Simulation summary

[LAK] Pt₅Cd [#65]: V/N = 16.7 Å³ per atom
[r²SCAN] WRh3 [P63/mmc]: DOS at the Fermi level (SOC included) = 0.77 per eV per atom, cohesive energy with SOC = 6.11 eV/atom
[PBEsol] Ni₈Cu₃(100) slab [#12], 11.3 Å thick layer: N(E) within ~0.2 eV of EF = 1.522 states/eV per atom, DOS spin polarization near EF = -71.00 %, largest on-site spin moment = 0.738 Bohr magnetons
[r²SCAN+rVV10] La6ZnN2 [I4/mmm]: magnitude of the N quadrupole coupling constant = 0.782 MHz, highest N NQR frequency = 0.587 MHz
[r²SCAN+rVV10] In₂Sn₃F₈ [#15]: ΔE_hull = 110 meV/atom, cohesive energy per atom = 3.96 eV/atom, mass density = 4.30 g cm⁻³, SOC-corrected formation energy = -2.193 eV/atom
[r²SCAN] Ba₂Pd₆InSi [#166]: σ_abs/V for a small spherical nanoparticle in water at λ = 400–700 nm = 23 μm²/μm³, σ_abs/V for a small spherical nanoparticle in water at λ = 700–1350 nm = 5.6 μm²/μm³
[r²SCAN+DMFT at 600 K with a fixed double counting] 1T-cobalt diselenide, double counting: fixed, bands: r2scan, kelvin: 600: magnetic-ion contribution to the states at the poorer edge of the DMFT gap (0 if there is no gap or a wide band sets it) = 0.00 %
[r²SCAN+rVV10] hafnium tritelluride [#63]: number of electrons in occupied 5d states per Hf atom = 3.0, number of electrons in occupied 5s states per Te atom = 1.8, centre of gravity of the occupied Te 5s states with respect to the Fermi energy = -11.18 eV, number of electrons in occupied 5p states per Te atom = 4.2, centre of gravity of the occupied Te 5p states with respect to the Fermi energy = -2.81 eV
[HSE06+D3(BJ)] BiSbTe5 [Cm] (remark: doubtful: it includes the strain energy of another functional's geometry): Sb₂Te₅–Bi₂Te₅ mixing energy (C2/m endmembers as reference) = 1.811 meV/atom
[r²SCAN] Ca₅Si₂As₆ [#55]: ΔE_hull = 46 meV/atom, cohesive energy per atom = 3.88 eV/atom, mass density = 3.79 g cm⁻³
[Boltzmann equation in r²SCAN+rVV10] WOI₂Br [#12]: proportion of κL due to wave-like phonon tunnelling at 300 K (Boltzmann equation, r2SCAN) = 3.73 %, mean fractional phonon linewidth at T = 300 K from r²SCAN Boltzmann transport calculations = 1.79 %
[HSE06] aluminum nitride [#136], silicon-for-nitrogen substitution (remark: further charges may be stable): (3+/0) transition level above the valence band = 2.27 eV, (3+/0) transition level below the conduction band = 2.94 eV, (0/−) acceptor level above the valence band = 2.99 eV, (0/−) acceptor level below the conduction band = 2.22 eV
[r²SCAN+U] Ni₃Ti(PO₄)₄ [#6]: orbital-resolved DOS at EF for Ni 3d (eV⁻¹ per Ni atom) = 0.17, orbital-resolved DOS at EF for Ti 3d (eV⁻¹ per Ti atom) = 0.022, orbital-resolved DOS at EF for P 3p (eV⁻¹ per P atom) = 0.004, orbital-resolved DOS at EF for O 2p (eV⁻¹ per O atom) = 0.091
[HSE06] Na₂Zn₁₁S₁₂ [#137]: calculated E_gap = 3.17 eV
[r²SCAN+rVV10] Gd3Ga5O12 [Ia-3d]: vL = 6.42 km/s, shear-wave speed = 3.49 km/s, ΘD = 510 K [measured: longitudinal speed of sound 6.4 km/s (garnet, single crystal, 293 K, Hill average of single-crystal constants, adiabatic, ultrasonic pulse), transverse speed of sound 3.529 km/s (garnet, single crystal, 298 K, Hill average of single-crystal constants, adiabatic, ultrasonic pulse), Debye temperature 512 K (garnet, single crystal, from elastic constants, from measured elastic constants, Brillouin scattering)]
[r²SCAN+rVV10 with HSE06 band edges] I-42d CuAlS2(101) on Pca21 HfO2(210): hole barrier from the film into the substrate = 3.11 eV, electron barrier from the substrate into the film = 0.20 eV